With r²SCAN, we obtain for MnGa2 (#123) a frequency of the highest phonon mode of 322 cm-1, an average phonon wavenumber of 176 cm-1, a Debye temperature from the first moment of the phonon density of states of 339 K, a largest frequency gap in the phonon band structure of 0 cm-1, a zero-point energy (ZPE) of 32.8 meV atom⁻¹ and a constant-volume specific heat capacity at 298 K of 0.359 J g⁻¹ K⁻¹.
With r2SCAN+rVV10, we obtain for titanium(IV) fluoride (#62) a frequency of the highest phonon mode of 842 cm-1, a zone-center wavenumber νLO of the highest longitudinal mode of 842 cm-1, an average phonon wavenumber of 314 cm-1, a Debye temperature from the first moment of the phonon density of states of 602 K, a largest frequency gap in the phonon band structure of 22 cm-1 and a zero-point energy (ZPE) of 58.3 meV atom⁻¹.
Calculations on In8As7P (#216) with r2SCAN+rVV10 (remark: may be too low, without LO-TO splitting) yield a frequency of the highest phonon mode of 311 cm-1.
Calculations on Ba2TeS (#194) with r2SCAN+rVV10 yield a frequency of the highest phonon mode of 227 cm-1, a zone-center wavenumber νLO of the highest longitudinal mode of 227 cm-1, an average phonon wavenumber of 104 cm-1, a Debye temperature from the first moment of the phonon density of states of 200 K, a largest frequency gap in the phonon band structure of 0 cm-1 and a zero-point energy (ZPE) of 19.4 meV atom⁻¹.
With r²SCAN, we obtain for CaAlSiO4(OH) (#19) a frequency of the highest phonon mode of 2796 cm-1, a zone-center wavenumber νLO of the highest longitudinal mode of 2796 cm-1, an average phonon wavenumber of 604 cm-1, a Debye temperature from the first moment of the phonon density of states of 1160 K, a largest frequency gap in the phonon band structure of 1415 cm-1 and a zero-point energy (ZPE) of 112.4 meV atom⁻¹.
With r2SCAN+U, we obtain for calcium manganese oxide (#148) a frequency of the highest phonon mode of 682 cm-1, a zone-center wavenumber νLO of the highest longitudinal mode of 673 cm-1, an average phonon wavenumber of 379 cm-1, a Debye temperature from the first moment of the phonon density of states of 727 K, a largest frequency gap in the phonon band structure of 34 cm-1 and a zero-point energy (ZPE) of 70.5 meV atom⁻¹. When CaMnO3 (orthorhombic distorted perovskite, Pnma) is measured, the Debye temperature is 490 K (ceramic, calorimetric, from T^3 term, 3-10 K, thermal-relaxation calorimetry).
Calculations on Cu2MgSnS4 (I-42m) with r²SCAN yield a frequency of the highest phonon mode of 377 cm-1, a zone-center wavenumber νLO of the highest longitudinal mode of 370 cm-1, an average phonon wavenumber of 205 cm-1, a Debye temperature from the first moment of the phonon density of states of 394 K, a largest frequency gap in the phonon band structure of 49 cm-1 and a zero-point energy (ZPE) of 38.2 meV atom⁻¹.
Calculations on Rb2Cu2TiS4 (#132) with r²SCAN yield a frequency of the highest phonon mode of 460 cm-1, a zone-center wavenumber νLO of the highest longitudinal mode of 460 cm-1, an average phonon wavenumber of 184 cm-1, a Debye temperature from the first moment of the phonon density of states of 352 K, a largest frequency gap in the phonon band structure of 101 cm-1 and a zero-point energy (ZPE) of 34.1 meV atom⁻¹.
With r²SCAN, we obtain for InGeO3 (P-31m) a frequency of the highest phonon mode of 773 cm-1, an average phonon wavenumber of 358 cm-1, a Debye temperature from the first moment of the phonon density of states of 687 K, a largest frequency gap in the phonon band structure of 150 cm-1, a zero-point energy (ZPE) of 66.6 meV atom⁻¹ and a constant-volume specific heat capacity at 298 K of 0.404 J g⁻¹ K⁻¹.
Calculations on spinel Co2FeS4 with r²SCAN (remark: may be too low, without LO-TO splitting) yield a frequency of the highest phonon mode of 399 cm-1.
Calculations on Ag2CdSiTe4 (I-42m) with r2SCAN+rVV10 yield a frequency of the highest phonon mode of 359 cm-1, a zone-center wavenumber νLO of the highest longitudinal mode of 359 cm-1, an average phonon wavenumber of 125 cm-1, a Debye temperature from the first moment of the phonon density of states of 239 K, a largest frequency gap in the phonon band structure of 166 cm-1 and a zero-point energy (ZPE) of 23.2 meV atom⁻¹.
Calculations on ThCr2Si2-type LaIr2Si2 with r²SCAN yield a frequency of the highest phonon mode of 404 cm-1, an average phonon wavenumber of 212 cm-1, a Debye temperature from the first moment of the phonon density of states of 406 K, a largest frequency gap in the phonon band structure of 138 cm-1, a zero-point energy (ZPE) of 39.4 meV atom⁻¹ and a constant-volume specific heat capacity at 298 K of 0.194 J g⁻¹ K⁻¹.
Calculations on CuAuGa2O4 (#187) with r²SCAN yield a frequency of the highest phonon mode of 757 cm-1, a zone-center wavenumber νLO of the highest longitudinal mode of 757 cm-1, an average phonon wavenumber of 336 cm-1, a Debye temperature from the first moment of the phonon density of states of 644 K, a largest frequency gap in the phonon band structure of 23 cm-1 and a zero-point energy (ZPE) of 62.4 meV atom⁻¹.
With r²SCAN, we obtain for SrNi2Si (#59) a frequency of the highest phonon mode of 397 cm-1, an average phonon wavenumber of 195 cm-1, a Debye temperature from the first moment of the phonon density of states of 374 K, a largest frequency gap in the phonon band structure of 64 cm-1, a zero-point energy (ZPE) of 36.3 meV atom⁻¹ and a constant-volume specific heat capacity at 298 K of 0.392 J g⁻¹ K⁻¹.
With r2SCAN+rVV10, we obtain for Tb7MnBr12 (R-3) (remark: may be too low, without LO-TO splitting) a frequency of the highest phonon mode of 229 cm-1.
With r²SCAN, we obtain for HfTiO4 (P21212) a frequency of the highest phonon mode of 803 cm-1, an average phonon wavenumber of 370 cm-1, a Debye temperature from the first moment of the phonon density of states of 710 K, a largest frequency gap in the phonon band structure of 21 cm-1, a zero-point energy (ZPE) of 68.9 meV atom⁻¹ and a constant-volume specific heat capacity at 298 K of 0.389 J g⁻¹ K⁻¹.
With r2SCAN+U, we obtain for MgZnMnO4 (Imma) a frequency of the highest phonon mode of 736 cm-1, a zone-center wavenumber νLO of the highest longitudinal mode of 736 cm-1, an average phonon wavenumber of 404 cm-1, a Debye temperature from the first moment of the phonon density of states of 775 K, a largest frequency gap in the phonon band structure of 0 cm-1 and a zero-point energy (ZPE) of 75.1 meV atom⁻¹.
With r²SCAN, we obtain for Ba2Zr7O16 (#148) a frequency of the highest phonon mode of 761 cm-1, an average phonon wavenumber of 342 cm-1, a Debye temperature from the first moment of the phonon density of states of 656 K, a largest frequency gap in the phonon band structure of 26 cm-1, a zero-point energy (ZPE) of 63.6 meV atom⁻¹ and a constant-volume specific heat capacity at 298 K of 0.417 J g⁻¹ K⁻¹.
Calculations on CaZn2P2 (P-3m1) with r²SCAN yield a frequency of the highest phonon mode of 342 cm-1, a zone-center wavenumber νLO of the highest longitudinal mode of 342 cm-1, an average phonon wavenumber of 198 cm-1, a Debye temperature from the first moment of the phonon density of states of 379 K, a largest frequency gap in the phonon band structure of 0 cm-1 and a zero-point energy (ZPE) of 36.7 meV atom⁻¹.
Calculations on AgCuPS4 (#82) with r²SCAN yield a frequency of the highest phonon mode of 543 cm-1, an average phonon wavenumber of 225 cm-1, a Debye temperature from the first moment of the phonon density of states of 433 K, a largest frequency gap in the phonon band structure of 78 cm-1, a zero-point energy (ZPE) of 41.9 meV atom⁻¹ and a constant-volume specific heat capacity at 298 K of 0.464 J g⁻¹ K⁻¹.
With r²SCAN, we obtain for hexagonal perovskite rubidium magnesium hydride (#194) a frequency of the highest phonon mode of 1332 cm-1, an average phonon wavenumber of 579 cm-1, a Debye temperature from the first moment of the phonon density of states of 1111 K, a largest frequency gap in the phonon band structure of 129 cm-1, a zero-point energy (ZPE) of 107.7 meV atom⁻¹ and a constant-volume specific heat capacity at 298 K of 0.624 J g⁻¹ K⁻¹.
With r2SCAN+U, we obtain for nickel(II) molybdate (#63) a frequency of the highest phonon mode of 988 cm-1, a zone-center wavenumber νLO of the highest longitudinal mode of 988 cm-1, an average phonon wavenumber of 389 cm-1, a Debye temperature from the first moment of the phonon density of states of 746 K, a largest frequency gap in the phonon band structure of 272 cm-1 and a zero-point energy (ZPE) of 72.3 meV atom⁻¹.
With r2SCAN+rVV10, we obtain for Ba2ZrSe2S2 (#139) a frequency of the highest phonon mode of 453 cm-1, a zone-center wavenumber νLO of the highest longitudinal mode of 425 cm-1, an average phonon wavenumber of 140 cm-1, a Debye temperature from the first moment of the phonon density of states of 269 K, a largest frequency gap in the phonon band structure of 88 cm-1 and a zero-point energy (ZPE) of 26.1 meV atom⁻¹.
Calculations on CsAuF6 (R-3) with r²SCAN yield a frequency of the highest phonon mode of 654 cm-1, a zone-center wavenumber νLO of the highest longitudinal mode of 654 cm-1, an average phonon wavenumber of 263 cm-1, a Debye temperature from the first moment of the phonon density of states of 505 K, a largest frequency gap in the phonon band structure of 304 cm-1 and a zero-point energy (ZPE) of 49.0 meV atom⁻¹.